Simulation summary

## LiMn$_2$CuAs$_2$ [No. 129]
DFT-r2SCAN results
total spin moment: 0.00 μB/formula unit

## Mg2HgTe3 [P3m1]
r²SCAN+rVV10 results
net magnetic moment per formula unit: 0.00 μB

## HgCdTe$_2$ [No. 115]
r²SCANh results
net moment: 0.00 μB per formula unit

## CrSbO3 [Pnma]
DFT-r2SCAN results
total magnetic moment: 0.00 μB/formula unit

## Y$_2$Co$_{15}$Ga$_2$ [No. 166]
DFT-r2SCAN results
net magnetic moment: 23.84 μB/formula unit

## KSH [No. 11]
DFT-r2SCAN results
net magnetic moment: 0.00 μB per formula unit

## AgCoCl$_3$ [No. 156]
r²SCAN+rVV10 results
remark: the magnetic order is undecided
net magnetic moment: 2.98 μB/formula unit

## YRh3Si2 [P6/mmm]
DFT-r2SCAN results
total magnetic moment: 0.00 μB per formula unit

## L10 CoPt [No. 123]
HSE03 results
remark: doubtful: the run may have ended in a false, metastable or unconverged electronic or spin state
total spin moment: 2.59 μB per formula unit

## K3Ca12Bi4Se3I3Br6 [Pm-3n]
DFT-r2SCAN results
net magnetic moment per formula unit: 0.00 μB

## Sc$_5$TiAl$_3$ [No. 193]
DFT-r2SCAN results
magnetic moment: 0.00 μB/formula unit

## RbFeOsP2 [I-4m2]
DFT-r2SCAN results
total magnetic moment: 0.00 μB per formula unit